Computed values

1. manganese scandium oxide (Mn2ScO6) in P-31m: r2SCAN+U saturation magnetisation μ_0M_s 0.63 T, spin polarization at E_F 100 %
2. amorphous Si16.5Ta15.1Al3.5O42.1N22.7: a learned potential mass per unit volume 5.085 g cm⁻³, total atomic number density 71.393 atoms/nm³, coordination number averaged over all cations 4.539
3. stannite Cu2CdSiTe4 in I-42m, Li on Cd's site: hybrid DFT (HSE06) trap level E_t − E_v (-1/0) 0.04 eV, trap depth E_c − E_t (-1/0) 1.25 eV
4. Pt5Cu in P4/mmm: DFT (r2SCAN) reflectivity R(λ = 589 nm) 76.80 %, index of refraction n for 589 nm light 2.013, optical constant k at λ = 589 nm 5.062, index of refraction n for 193 nm light 1.381, optical constant k at λ = 193 nm 1.339
5. tin tungsten oxide (SnWO3) in R-3: r2SCAN+rVV10 volume per atom 14.6 Å³ per atom
6. Ba3P4O13 in P1: DFT (r2SCAN) Pugh's ratio B/G 2.14, longitudinal elastic wave velocity (v_l) 4.63 km/s, transverse elastic wave velocity v_t 2.49 km/s, average speed of sound 2.78 km/s, θ_D 333 K, κ_min 0.87 W/(m·K)
7. hafnium sulfide (Hf5S8) in R-3m, chlorine atom occupying a sulfur lattice site (3-fold site), sublattice concentration 1/16: MACE-MPA-0 (machine-learned potential) substitutional energy 0.08 eV
8. La-Mg-In-Sn compound LaMg2InSn in Cmcm: DFT (r2SCAN) NN Mg–Mg separation 2.94 Å, nearest-neighbour Mg–Sn distance 2.98 Å, nearest-neighbour In–Sn distance 3.07 Å, nearest-neighbour La–Sn distance 3.20 Å
9. aluminum chromium selenide (AlCrSe3) in Pnma, absolute temperature 600 K: DFT (r2SCAN) third- to second-order force ratio F_3/F_2 in percent at classical thermal displacements 23, percentage contribution of four-phonon processes to the scattering of heat-carrying phonons 10, Wigner coherence term as a percentage of total κ_L 2
10. nickel vanadium oxide (Ni2V2O7) in C2/m: r2SCAN+U ΔH_f -1.94 eV per atom
11. CoPt12In3 in P4/mmm: DFT (r2SCAN) μ_Co 2.37 μB
12. KBe2MoF8 in R-3: r2SCAN+U electron effective mass m* 37.00 m0
13. cadmium zinc oxide (CdZnO2) in Pna21, cadmium vacancy: r2SCAN with HSE06 band edges trap level E_t − E_v (-2/-1) 1.06 eV, trap depth E_c − E_t (-2/-1) 0.54 eV
14. SrTa4O11 in P6322, at 300 K: DFT (r2SCAN) third- to second-order force ratio F_3/F_2 in percent at classical thermal displacements 13, percentage contribution of four-phonon processes to the scattering of heat-carrying phonons 19, Wigner coherence term as a percentage of total κ_L 30
15. copper manganese iron oxide (CuMnFeO4) in P4122: r2SCAN+U Pugh's ratio B/G 2.67, longitudinal elastic wave velocity (v_l) 6.85 km/s, transverse elastic wave velocity v_t 3.42 km/s, average speed of sound 3.84 km/s, θ_D 523 K, κ_min 1.6 W/(m·K)
16. yttrium bismuth telluride (Y5BiTe5) in C2/m, (001) surface plane, terminated by half a plane of Te over YTe: r2SCAN+rVV10 workfunction 3.86 eV
17. Sr3Si2P4 in C2/c, holes: r2SCAN+SOC (remark: The undoped crystal's own electrons and holes change the coefficient by 10 μV/K or more up to 10¹⁸ per cm³ at 900 K, and the second set's often at heavier doping and lower temperature too. Those values hang on the gap, and on giving electrons and holes the same relaxation time. r2SCAN usually makes a gap too narrow. HSE06 gives these bands a gap of 1.56 eV) thermoelectric power (TEP) at 900 K with doping of 1e+18 per cubic centimetre 651 uV/K, thermoelectric power (TEP) at 900 K with doping of 1e+19 per cubic centimetre 525 uV/K, thermoelectric power (TEP) at 900 K with doping of 1e+20 per cubic centimetre 328 uV/K, thermoelectric power (TEP) at 900 K with doping of 1e+21 per cubic centimetre 140 uV/K
18. niobium chloride (NbCl4) in C2/m: r2SCAN+rVV10 C11 30.1 GPa, C12 7.8 GPa, C13 4.7 GPa, C22 95.1 GPa, C23 8.3 GPa, C33 31.2 GPa
19. V-Ni-Rh-Zn compound VNiRhZn in P4mm: r2SCAN+SOC magnetization due to electron spin 0.47 T
20. MgCd3S4 in P-43m, S on Cd's site: r2SCAN+rVV10 with HSE06 band edges trap level E_t − E_v (-2/-1) 2.23 eV, trap depth E_c − E_t (-2/-1) 0.47 eV
21. Be2Si2AsP3 in C2: DFT-PBEsol B_0 94 GPa
22. Ca-Y-Mn-Al compound Ca4Y2Mn3Al9 in C2/m: PBEsol+DMFT at 600 K with a fixed double counting, paramagnetic calculated paramagnetic-phase band gap from dynamical mean-field theory 0.0 eV, maximum instantaneous local moment along a single axis (DMFT) 3.55 μB, largest screened local moment along one axis from paramagnetic DMFT 3.39 μB
23. Sc8IrAu2 in C2/m: DFT (r2SCAN) ω_p 1.33 eV, Fermi velocity v_F (rms) 2.03 ×10⁵ m/s, interconnect figure of merit ρλ 60.3 ×10⁻¹⁶ Ω m², ħω_p,min 1.25 eV, ħω_p (max) 1.47 eV, resistivity–mean free path product along the best axis 52.2 ×10⁻¹⁶ Ω m²
24. rhombohedral PtCoO2(0001)/tetragonal niobium phosphide (001) stack: r2SCAN+rVV10 shortest interatomic distance across the interface 2.54 Å
25. Y-Ni-Ru-Al compound Y2NiRuAl in Imm2: DFT (r2SCAN) resistivity × MFP, worst axis 31.3 ×10⁻¹⁶ Ω m²
26. TeSe in P212121: r2SCAN+rVV10 ΔH_f 0.07 eV per atom
27. barium yttrium lutetium oxide (Ba4Y3LuO10) in Cm, -3% biaxial strain in (010), no Poisson relaxation: DFT-PBEsol (remark: without LO-TO splitting) highest Γ-point phonon frequency 716 cm⁻¹
28. In3AsSe3 in Pmn21, n-type conduction: HSE06+SOC thermoelectric power (TEP) at 600 K with doping of 1e+18 per cubic centimetre -318 uV/K, thermoelectric power (TEP) at 600 K with doping of 1e+19 per cubic centimetre -142 uV/K, thermoelectric power (TEP) at 600 K with doping of 1e+20 per cubic centimetre -41 uV/K
29. mercury zinc sulfide (Hg5Zn2S7) in I-4m2: PET-OMat-S (machine-learned potential) elastic tensor component C44 28.81 GPa, polycrystalline Poisson's ratio ν (Hill average) 0.337, polycrystalline longitudinal elastic wave velocity v_l 3.520 km/s, transverse sound velocity v_t of the polycrystalline aggregate 1.744 km/s, Debye temperature Θ_D from the average sound velocity 199.7 K
30. Ta3CdBaTl3O14 in R-3m: DFT-PBEsol ΔH_f -2.04 eV per atom
31. magnesium cadmium selenide (MgCd4Se5) in R3m: r2SCAN+rVV10 and r2SCAN largest longitudinal piezoelectric stress constant 0.27 C/m², effective d_33 along the optimum direction 6.0 pC/N, highest shear-mode piezoelectric charge coefficient 10.2 pC/N, hydrostatic charge coefficient d_h (absolute value) 0.1 pC/N, largest longitudinal open-circuit electric field per unit uniaxial stress 73.7 mV m/N, largest squared electromechanical coupling coefficient for thickness vibration 1.1 %
32. Mo3Te2Se4 in C2/c: r2SCAN+rVV10 theoretical density 7.04 g cm⁻³, energy relative to competing phases 11 meV atom⁻¹, cohesive energy of the solid 4.35 eV per atom